Computed values

Crystal	Space group	System	Method	Binding energy for single-C insertion [eV]	Volume occupied by a single inserted C atom [Å^3]	ΔM_tot of the cell on adding one C atom [Bohr magnetons]
V3N2	R-3c	interstitial C	DFT-r2SCAN	-0.75	4.0	0.00